Crystal & Symmetry & System & Theory & Remark & Result \\
\hline
orthorhombic SrCdGa₄O₈ (strontium cadmium gallium oxide) & Imm2 & - & r²SCAN & - & net spin moment 0.00 μ_B/atom \\
monoclinic Li₃NpV₂S₆ (lithium neptunium vanadium sulfide) & C2/m & - & r²SCAN & - & m*_h,b 6.3 m_0; hole effective mass at 10 degrees from the direction perpendicular to the ab plane 8.6 m_0; effective mass of holes at 10° to the a-axis 34 m_0 \\
amorphous silicon calcium oxide (Ca/(Si+Ca) = 0.32) & - & - & r2SCAN+rVV10 & a learned potential made the glass & site-averaged Ca Born charge 2.34 e; site-averaged O Born charge -1.72 e; site-averaged Si Born charge 3.14 e \\
CsAc(CO3)2 & C2/c & - & r²SCAN & - & C-site V_zz 2.93 ×10²¹ V/m²; (V_xx − V_yy)/V_zz at the C site 0.19 \\
tetragonal intermetallic Au₃Mg & I4/mmm & ε_[001] = +1%, uniaxial & r²SCAN & - & D(E) averaged from about 0.2 eV below to about 0.2 eV above E_F 0.282 states/eV per atom; mean Fermi speed 12.17 10⁵ m/s; strain energy per atom 0.247 meV/atom; uniaxial tensile stress (negative in compression) 0.531 GPa \\
monoclinic intermetallic Pd₂Cd & C2/m & - & HSE & - & K_0 130 GPa \\
orthorhombic Ca₂SiO₄ (010)/rhombohedral CaPtF₆ (01-12) interface & - & - & r2SCAN+rVV10 with HSE06 band edges & - & valence band offset (Ca₂SiO₄ relative to CaPtF₆) 1.68 eV; conduction band offset (Ca₂SiO₄ relative to CaPtF₆) 2.96 eV \\
monolayer PtSe₂ stacked on monolayer ZrSe₃ & - & - & r2SCAN+rVV10 with HSE06 band edges & this method failed a lab check: barrier for holes & valence band offset (ZrSe₃ relative to PtSe₂) 0.031 eV \\